{"compound": "SbS", "space_group": "#164", "method": "r2SCAN+D4", "net moment [μB/formula unit]": 0.00}
{"compound": "ScSbSe3", "space_group": "Pnma", "method": "r2SCAN+D4", "net moment [μB/formula unit]": 0.00}
{"compound": "calcium beryllium oxide Ca12Be17O29", "space_group": "#216", "method": "r2SCAN meta-GGA", "net moment [μB/formula unit]": 0.00}
{"compound": "titanium cobalt germanide TiCoGe", "space_group": "#157", "method": "revTPSS", "net moment [μB/formula unit]": 0.30}
{"compound": "scandium iron oxide Sc2Fe4O9", "space_group": "#14", "method": "PBE+U", "net moment [μB/formula unit]": 0.00}
{"compound": "lithium magnesium hydride LiMgH3", "space_group": "#161", "method": "r2SCAN+rVV10", "net moment [μB/formula unit]": 0.00}
{"compound": "ScFeSi", "space_group": "Pnma", "method": "r2SCAN meta-GGA", "net moment [μB/formula unit]": 0.00}
{"compound": "AgInSiS4", "space_group": "#82", "method": "r2SCAN+rVV10", "net moment [μB/formula unit]": 0.00}
{"compound": "lithium zirconium sulfide Li2ZrS3", "space_group": "#12", "method": "r2SCAN meta-GGA", "net moment [μB/formula unit]": 0.00}
{"compound": "cesium manganese iron chloride Cs2MnFeCl6", "space_group": "#12", "method": "r2SCAN+U", "net moment [μB/formula unit]": 5.0}
{"compound": "Ru-Rh compound Ru2Rh3", "space_group": "#164", "method": "r2SCAN meta-GGA", "net moment [μB/formula unit]": 0.00}
{"compound": "Hg3PoBr4", "space_group": "#1", "method": "r2SCAN+rVV10", "net moment [μB/formula unit]": 0.00}
{"compound": "Fe-Ga compound Fe13Ga3", "space_group": "#38", "method": "r2SCAN meta-GGA", "net moment [μB/formula unit]": 33.69}
{"compound": "manganese iron aluminum boride MnFeAlB2", "space_group": "#12", "method": "optB88-vdW", "remark": "another spin order may be lower", "net moment [μB/formula unit]": 1.95}
{"compound": "Li2P2S6", "space_group": "#12", "method": "r2SCAN meta-GGA", "net moment [μB/formula unit]": 0.00}
{"compound": "CsFeO2", "space_group": "P21", "method": "r2SCAN meta-GGA", "net moment [μB/formula unit]": 0.00}
{"compound": "scandium titanium nitride Sc2TiN3", "space_group": "#164", "method": "r2SCAN meta-GGA", "net moment [μB/formula unit]": 0.00}
{"compound": "radium magnesium ruthenium oxide Ra2MgRuO6", "space_group": "#225", "method": "r2SCAN meta-GGA", "net moment [μB/formula unit]": 0.00}
{"compound": "FeCdSn2SbAs3", "space_group": "#8", "method": "HSE06 hybrid DFT", "remark": "not the ground state", "net moment [μB/formula unit]": 3.99}
{"compound": "Hf-Ir-Co compound HfIrCo4", "space_group": "#216", "method": "vdW-DF-cx", "net moment [μB/formula unit]": 5.88}
{"compound": "lithium manganese tin oxide Li2MnSnO4", "space_group": "#74", "method": "PBE+U", "net moment [μB/formula unit]": 0.00}
{"compound": "La-Au-In-Sn compound LaAu3In3Sn", "space_group": "#25", "method": "r2SCAN meta-GGA", "net moment [μB/formula unit]": 0.00}
{"compound": "calcium aluminum oxide CaAl4O7", "space_group": "#15", "method": "r2SCAN meta-GGA", "net moment [μB/formula unit]": 0.00}
{"compound": "TiClF3", "space_group": "#12", "method": "r2SCAN+rVV10", "net moment [μB/formula unit]": 0.00}